Simulation summary

Zr2IrCo (P4/mmm) was studied in PET-OMat-S (machine-learned potential), where its unit cell volume equals 69.15 Å³ and its number of formula units Z equals 1. BNiZn (Cmcm, orthorhombic) was studied in DFT-r2SCAN, where its cell volume (Z = 4) equals 118.6 Å³ and its volume per atom equals 9.880 Å³. Within DFT-PBEsol, Al<sub>6</sub>La (Pm-3m, cubic) is found to have a volume of the conventional unit cell of 218.6 Å³ and a number of formula units Z of 1. Within DFT-r2SCAN, Co<sub>4</sub>GeNi<sub>15</sub> (P4/mmm, tetragonal) is found to have a unit cell volume (Z = 1) of 214.8 Å³. Within DFT-HSE06, GePdS (Pca2<sub>1</sub>, orthorhombic) is found to have a conventional cell volume of 203.9 Å³ and a number of atoms in the cell of 12. Within DFT (LDA), AgAlPdPt (P4mm, tetragonal) is found to have a cell volume of 57.75 Å³ and a number of formula units Z of 1. antiperovskite IK<sub>3</sub>O was studied in PBEsol+D3(BJ), where its unit-cell volume equals 136.6 Å³ and its number of atoms in the cell equals 5. Within DFT-r2SCAN, Li<sub>2</sub>O<sub>3</sub>Re (P4/mmm, tetragonal) is found to have a unit cell volume of 64.56 Å³, a number of atoms in the cell of 6 and a volume per atom of 10.76 Å³. AuIn<sub>2</sub>Ni<sub>2</sub> (P4/mbm, tetragonal) was studied in r2SCAN+rVV10, where its cell volume V equals 157.4 Å³ and its number of formula units Z equals 2. Within DFT-r2SCAN, GeP<sub>2</sub> (Pa-3, cubic) is found to have a volume of the unit cell of 212.4 Å³ and a number of atoms in the cell of 12. full-Heusler GeMnRh<sub>2</sub> was studied in revPBE+D3, where its unit cell volume equals 213.4 Å³ and its number of formula units Z equals 4. Ba3Sr3O2Se4 (C2) was studied in DFT-r2SCAN, where its volume of the unit cell equals 686.5 Å³ and its number of formula units Z equals 2. Within DFT-r2SCAN, AlAuTa<sub>2</sub> (I4/mmm, tetragonal) is found to have a unit-cell volume (8 atoms) of 134.2 Å³. CdAl2 (Fm-3m) was studied in DFT-PBEsol, where its conventional cell volume (12 atoms) equals 248.3 Å³ and its volume per atom equals 20.69 Å³. MoW (R3, rhombohedral) was studied in PET-OMat-S (machine-learned potential), where its cell volume (hexagonal axes) equals 389.5 Å³ and its number of formula units Z equals 12. NbV2Ge6 (C222) was studied in DFT-PBEsol, where its unit cell volume (Z = 2) equals 267.4 Å³ and its volume per atom equals 14.86 Å³. ordered SnSe<sub>0.25</sub>Te<sub>0.75</sub> (C2/m, monoclinic) was studied in DFT (LDA), where its cell volume (16 atoms) equals 473.5 Å³. cubic Cl<sub>6</sub>K<sub>2</sub>Sn was studied in DFT-PBE, where its volume of the conventional unit cell equals 1073 Å³ and its number of atoms in the cell equals 36. F<sub>6</sub>Hg<sub>2</sub>Pb (Immm, orthorhombic) was studied in DFT-r2SCAN, where its unit cell volume equals 272.5 Å³ and its number of atoms in the cell equals 18. CsLuSe<sub>2</sub>TeZn (Cmcm, orthorhombic) was studied in r2SCAN+rVV10, where its unit cell volume equals 763.2 Å³ and its number of formula units Z equals 4. Within DFT-r2SCAN, δ′-NTi<sub>2</sub> is found to have a unit cell volume (Z = 4) of 150.8 Å³ and a volume per atom of 12.57 Å³. Within DFT-r2SCAN, CuGdGe (P6<sub>3</sub>/mmc, hexagonal) is found to have a volume of the conventional unit cell of 117.5 Å³, a number of formula units Z of 2 and a volume per atom of 19.59 Å³. AuC<sub>2</sub>GeMo<sub>4</sub> (P-6m2, hexagonal) was studied in DFT-HSE06, where its conventional cell volume equals 107.2 Å³, its number of formula units Z equals 1 and its volume per atom equals 13.40 Å³. Cl<sub>3</sub>Sn (C2/m, monoclinic) was studied in HSE06+D3, where its unit cell volume equals 602.0 Å³ and its number of atoms in the cell equals 16. B2 AlPt was studied in DFT (LDA), where its unit cell volume (Z = 1) equals 28.24 Å³. Hg<sub>4</sub>SSe<sub>2</sub>Te (I-42m, tetragonal) was studied in r2SCAN+rVV10, where its unit cell volume equals 470.9 Å³ and its number of formula units Z equals 2. Within DFT-r2SCAN, Ni<sub>4</sub>P<sub>2</sub>Y (P4<sub>2</sub>/mnm, tetragonal) is found to have a volume of the conventional unit cell of 178.2 Å³, a number of atoms in the cell of 14 and a volume per atom of 12.73 Å³. Li<sub>2</sub>O<sub>4</sub>Rb<sub>2</sub>Sn (P-1, triclinic) was studied in DFT-HSE06, where its unit cell volume (18 atoms) equals 298.3 Å³. Cr<sub>3</sub>V<sub>5</sub> (R32, rhombohedral) was studied in DFT-HSE06, where its cell volume (hexagonal axes, 24 atoms) equals 299.5 Å³ and its volume per atom equals 12.48 Å³. Within SG4, Ca<sub>2</sub>Ga<sub>4</sub>SrZn<sub>5</sub> (C2, monoclinic) is found to have a unit-cell volume of 454.8 Å³ and a number of atoms in the cell of 24. CsYSnCl6 (P312) was studied in SevenNet-0 (machine-learned potential), where its cell volume (Z = 1) equals 359.4 Å³. Within DFT-HSE06, BaZn (Pm-3m, cubic) is found to have a unit-cell volume of 69.98 Å³ and a number of formula units Z of 1.